Calculated properties

Li8Ge2TeSe7 (Pm) was studied in r2SCAN+rVV10, where its net moment equals 0.00 μB per formula unit. MnSbO4 (I41/a) was studied in HSE06+D3, where its net moment equals 4.00 μB per formula unit. Cu2MnGeS2Te2 (C2) was studied in LDA (remark: other calculations of this phase find no net moment), where its net moment equals 4.90 μB per formula unit. Within r2SCAN, Ba4Zn3Si (Pmm2) is found to have a net moment of 0.86 μB per formula unit. Zr2MoCN (P4/nmm) was studied in r2SCAN, where its net moment equals 0.00 μB per formula unit. Within r2SCAN+rVV10, Ca2SnCl6 (P-31m) is found to have a net moment of 0.00 μB per formula unit. Within r2SCAN, Sr4CdZnP4 (Pmm2) is found to have a net moment of 0.00 μB per formula unit. Zr4O5N2 (I4cm) was studied in r2SCAN, where its net moment equals 0.00 μB per formula unit. Within r2SCAN, Ni5Al6 (Immm) is found to have a net moment of 0.00 μB per formula unit. Within r2SCAN, KPt2 (Fd-3m) is found to have a net moment of 0.00 μB per formula unit. Cr2B (P6222) was studied in PBE, where its net moment equals 0.00 μB per formula unit. SrCaGe3 (Pnma) was studied in PBEsol, where its net moment equals 0.00 μB per formula unit. Within HSEsol, CdAlBTe4 (I-4) is found to have a net moment of 0.00 μB per formula unit. Within r2SCAN+rVV10, LiScSe2 (R-3m) is found to have a net moment of 0.00 μB per formula unit. Mo3O8 (P2_1/m) was studied in r2SCAN+U, where its net moment equals 1.00 μB per formula unit. KTl4CuS3 (Cm) was studied in r2SCAN+rVV10, where its net moment equals 0.00 μB per formula unit. Within PBE, Pt3CoNi8 (Pmmm) (remark: another spin order may be lower) is found to have a net moment of 8.04 μB per formula unit. SrCoPdO6 (P312) was studied in HSE06 (remark: another spin order may be lower), where its net moment equals 3.00 μB per formula unit.